Calculations on GdHAt₂ (P6₃/mmc, #194) with r2SCAN+rVV10 yield a nearest neighbours (Gd–H) of 2.36 Å and a nearest neighbours (Gd–At) of 3.24 Å.
With phonons alone in r2SCAN, at 300 K, we obtain for DyCu₂Si₂ (I4/mmm, #139) a mean free path of electrons at 300 K in r2SCAN of 17.5 nm.
With r2SCAN+rVV10, we obtain for AgPdCl6 (C2/c) a hole mass (at 21° from [10−1]) of 0.93 m_e, a hole mass (at 9° from [101]) of 7.6 m_e and a hole mass (along b) of 9.7 m_e.
With r2SCAN+rVV10, we obtain for Cs₂GeSe₂S (C2/m, #12) a quadrupole coupling size (S) of 24.7 MHz and a highest NQR line (S) of 12.9 MHz.
With r2SCAN+rVV10, we obtain for Ce₃Au₃Sb₄ (I-43d, #220) a field gradient Vzz (Sb) of -24.0 ×10²¹ V/m², a field gradient's asymmetry (Sb) of 0.01, a quadrupole coupling size (Sb) of 315 MHz and a highest NQR line (Sb) of 94.6 MHz.
With r2SCAN, we obtain for Hf5Ru4In (P4/mmm) a reflectance (450 nm) of 47 %, a reflectance (550 nm) of 53 %, a reflectance (633 nm) of 55 % and a reflectance (650 nm) of 56 %.
With r2SCAN, we obtain for NiCuSb2 (P-3m1) a rms displacement at 298 K (Ni, c) of 0.081 Å, a rms displacement at 298 K (Ni, perpendicular to c) of 0.087 Å, a rms displacement at 298 K (Cu, c) of 0.082 Å, a rms displacement at 298 K (Cu, perpendicular to c) of 0.112 Å, a rms displacement at 298 K (Sb, c) of 0.086 Å and a rms displacement at 298 K (Sb, perpendicular to c) of 0.081 Å.
Calculations on BaSr5Ca6 (Immm) with r2SCAN yield a density of 2.24 g/cm³.
With HSE06, we obtain for MnSe₂ (R-3m, #166) a theoretical gap of one spin of 1.48 eV.
With r2SCAN with HSE06 band edges, we obtain for O vacancy in GeSiO4 (P3121) (site 6c at 0.11 0.7 0.28, in the growth that favours it most) (remark: further charges may be stable) a formation energy with Fermi level in mid gap of 1.55 eV.
With r2SCAN, we obtain for Co₀.₄₄Fe₀.₂Si₀.₁₉B₀.₁₇ metallic glass (remark: a learned potential made the glass; this method failed its lab check) a vibrational thermal conductivity at 300 K of 0.84 W/(m K).
With BEEF-vdW, we obtain for Rh₄AuCd₃ (P4/mmm, #123) (lattice fixed to that of Rh₄AuIn₃) a density of states within about 0.2 eV of the Fermi level of 1.350 states/eV per atom.